Calculated properties

compound  space group  functional  DOS(E_F) [per eV per atom]
HfCr3Pt12  P4/mmm  r2SCAN  1.16
CaPtGe₂ (calcium platinum germanide)  Immm, orthorhombic  r2SCAN  0.29
Pd₇InAs₂Te₂  I4/mmm, tetragonal  r2SCAN  0.28
La2Pd4AgZn3  P-4m2  r2SCAN  0.45
Ti₂V₄Au₃C₃ (titanium vanadium gold carbide)  C2/c, monoclinic  r2SCAN  0.61
BaSrNiGa intermetallic  R3m, rhombohedral  r2SCAN+rVV10  1.17
Mg₂ZrPd intermetallic  F4̄3m, cubic  r2SCAN  0.16
RhIr₂Zn₅ intermetallic  I4/mmm, tetragonal  r2SCAN  0.29
Pt₄B (platinum boride)  Ccce, orthorhombic  r2SCAN  0.41
Y₈Zn₂In intermetallic  C2/m, monoclinic  r2SCAN  0.81
Y₄TiRh₅ intermetallic  P4/mmm, tetragonal  r2SCAN  0.54
Ra3Al2Ge2  Immm  r2SCAN  0.39